Calculated properties

Nb<sub>4</sub>Ti [I4/m] by DFT-r2SCAN -> unit cell volume (Z = 8) 714.0 Å³, volume per atom 17.85 Å³
MgTiAs2O6 [P3m1] by DFT-r2SCAN -> unit cell volume (10 atoms) 135.6 Å³
BiLi<sub>2</sub>AsO<sub>6</sub> [R3] by DFT-PBEsol -> unit cell volume (hexagonal axes) 329.9 Å³, number of formula units Z 3
WAg<sub>2</sub>S<sub>4</sub> [I-42m] by r²SCAN+rVV10 -> unit cell volume (14 atoms) 335.3 Å³